Simulation summary

| formula | space group | method | remark | result |
|---|---|---|---|---|
| Ba4CuAu | P2/m | PET-MAD-S 1.6 (machine-learned potential) | - | unit cell volume 246.1 Å³; number of formula units Z 1; volume per atom 41.02 Å³ |
| ErCoC | P42/mmc | r2SCAN | - | unit cell volume 88.50 Å³; number of atoms in the cell 6; volume per atom 14.75 Å³ |
| MnFe3Si | R3m | r2SCAN | - | volume of the unit cell (hexagonal axes) 173.1 Å³; number of formula units Z 3 |
| ZrPdNiAl | F-43m | HSEsol | - | unit cell volume 240.3 Å³; number of atoms in the cell 16 |
| Sc3C | R-3m | PET-OMat-S (machine-learned potential) | - | unit cell volume (hexagonal axes, 12 atoms) 237.7 Å³ |
| MoGaSi | Cmcm | r2SCAN | - | volume of the conventional unit cell 172.4 Å³; number of atoms in the cell 12 |
| CuSnSb | P3m1 | HSE06 | doubtful: it relaxed to a cell whose proportions differ from the given one's by over 8% | unit-cell volume 71.49 Å³; number of atoms in the cell 3 |
| Mn2TiRuO6 | R3 | r²SCAN+U | - | conventional cell volume (hexagonal axes, 30 atoms) 327.0 Å³ |
| Pd4Cu3Ge | I4/mmm | r2SCAN | - | cell volume 215.8 Å³; number of formula units Z 2 |
| Ba4AlSbO8 | Cmmm | r2SCAN | - | unit-cell volume 429.8 Å³; number of formula units Z 2 |
| half-Heusler TiIrSb | F-43m | r2SCAN | - | cell volume 231.1 Å³; number of atoms in the cell 12 |
| Pr4FeHg | F-43m | PBE | - | unit cell volume (96 atoms) 2707 Å³ |
| honeycomb Li2IrO3 | - | optB86b-vdW | - | unit-cell volume 218.2 Å³; number of formula units Z 4 |
| BaSrZr2O6 | Pmm2 | rigid-ion Morse (force field) | doubtful | cell volume 145.8 Å³; number of formula units Z 1 |
| Cs2NaCrF6 | Fm-3m | HSE06 | - | volume of the unit cell 672.3 Å³; number of atoms in the cell 40; volume per atom 16.81 Å³ |
| Cd5SeTe4 | R3m | PET-OMat-S (machine-learned potential) | - | unit cell volume (hexagonal axes) 1051 Å³; number of formula units Z 3; volume per atom 35.02 Å³ |